Calculated properties

Q: What does r2SCAN with HSE06 band edges give for Mn on Zn's site in ZnAl2O4 spinel [Fd-3m]?
A: The unpaired-spin count for q = +3 is 2, the unpaired-spin count for q = +2 is 3, the unpaired-spin count for q = +1 is 4 and the unpaired-spin count for q = 0 is 5.

Q: What does r2SCAN with HSE06 band edges give for the Li<sub>Zn</sub> defect in Zn<sub>2</sub>GaPN<sub>4</sub> [I-4] (2c (0, 0.5, 0.25)) (remark: further charges may be stable)?
A: The unpaired-spin count for q = 0 is 1 and the unpaired-spin count for q = -1 is 0.00.

Q: What does r2SCAN with HSE06 band edges give for the V<sub>Si</sub> defect in Ag<sub>10</sub>Si<sub>4</sub>O<sub>13</sub> [P-1] (2i site at (0.22, 0.58, 0.75))?
A: The unpaired-spin count for q = 0 is 2 and the unpaired-spin count for q = -1 is 1.

Q: What does r2SCAN+rVV10 with HSE06 band edges give for the As<sub>S</sub> defect in Ba<sub>3</sub>ThSe<sub>5</sub>S<sub>2</sub> [Imm2]?
A: The unpaired-spin count for q = +1 is 0.00, the unpaired-spin count for q = 0 is 1 and the unpaired-spin count for q = -1 is 0.00.

Q: What does r2SCAN with HSE06 band edges give for the Cl<sub>O</sub> defect in Ca<sub>2</sub>VO<sub>4</sub>Cl [Pbcm] (8e Wyckoff site, (x, y, z) = (0.46, 0.23, 0.62)) (remark: further charges may be stable)?
A: The unpaired-spin count for q = +1 is 0.00 and the unpaired-spin count for q = 0 is 1.

Task: estimate the r2SCAN+rVV10 with HSE06 band edges result for the N<sub>Se</sub> defect in Al<sub>2</sub>TeSe<sub>2</sub> [I4<sub>1</sub>md] (remark: further charges may be stable).
Answer: unpaired-spin count for q = 0 1 and unpaired-spin count for q = -1 0.00

Task: estimate the r2SCAN with HSE06 band edges result for the N<sub>O</sub> defect in stillwellite-type BaBPO<sub>5</sub> (6c (0.14, 0.32, 0.96)).
Answer: unpaired-spin count for q = 0 1 and unpaired-spin count for q = -1 0.00

Q: What does r2SCAN+rVV10 with HSE06 band edges give for Cd vacancy in CdZnTe2 [P3m1]?
A: The unpaired-spin count for q = -1 is 1 and the unpaired-spin count for q = -2 is 0.00.

Q: What does r2SCAN with HSE06 band edges give for the Se<sub>i</sub> defect in ordered ZnSe<sub>0.2</sub>S<sub>0.8</sub> [I-4m2]?
A: The unpaired-spin count for q = +2 is 0.00, the unpaired-spin count for q = +1 is 1 and the unpaired-spin count for q = 0 is 0.00.

Task: estimate the r2SCAN with HSE06 band edges result for the V<sub>O</sub> defect in Ti<sub>3</sub>W(PO<sub>4</sub>)<sub>6</sub> [R3] (site 9b, x/a = 0.02, y/b = 0.82, z/c = 0.05) (remark: further charges may be stable).
Answer: unpaired-spin count for q = +2 0.00, unpaired-spin count for q = +1 1 and unpaired-spin count for q = 0 0.00

Task: estimate the r2SCAN with HSE06 band edges result for Mg on Ga's site in Ca5Ga6O14 [Cmc21] (site 8b at 0.24 0.1 0.27).
Answer: unpaired-spin count for q = +2 1, unpaired-spin count for q = +1 0.00, unpaired-spin count for q = 0 1 and unpaired-spin count for q = -1 0.00

Task: estimate the r2SCAN with HSE06 band edges result for the Bi<sub>i</sub> defect in CaBi<sub>2</sub>O<sub>4</sub> [C2/m] (remark: further charges may be stable).
Answer: unpaired-spin count for q = +3 0.00, unpaired-spin count for q = -1 0.00, unpaired-spin count for q = -2 1 and unpaired-spin count for q = -3 0.00

Q: What does r2SCAN with HSE06 band edges give for Cl on O's site in ZnV2O6 [Pbcn] (site 8d at 0.08 0.12 0.6)?
A: The unpaired-spin count for q = +1 is 0.00 and the unpaired-spin count for q = 0 is 1.

Q: What does r2SCAN with HSE06 band edges give for the Sn<sub>i</sub> defect in thoreaulite (SnTa<sub>2</sub>O<sub>6</sub>) (remark: further charges may be stable)?
A: The unpaired-spin count for q = +4 is 0.00, the unpaired-spin count for q = +3 is 1 and the unpaired-spin count for q = +2 is 0.00.

Q: What does r2SCAN with HSE06 band edges give for Si on B's site in Ca3SbBO3 [P63/mmc]?
A: The unpaired-spin count for q = +1 is 0.00, the unpaired-spin count for q = 0 is 1 and the unpaired-spin count for q = -1 is 0.00.

Q: What does r2SCAN+rVV10 with HSE06 band edges give for the I<sub>Se</sub> defect in Ga<sub>2</sub>TeSe<sub>4</sub> [I4/m] (remark: further charges may be stable)?
A: The unpaired-spin count for q = +1 is 0.00 and the unpaired-spin count for q = 0 is 1.